crystal; space group; functional; result
CoTa4C2; P-3m1; DFT-r2SCAN; conventional cell volume (7 atoms) 95.20 Å³
Au4PdLi3; P4/mmm; DFT-r2SCAN; "conventional cell volume 121.7 Å³; number of formula units Z 1"
Zn8Pt2Mn; Immm; DFT-r2SCAN; "conventional cell volume 319.2 Å³; number of formula units Z 2"
NiAs-type nickel bismuthide; -; MACE-MPA-0 (machine-learned potential); conventional cell volume (Z = 2) 79.76 Å³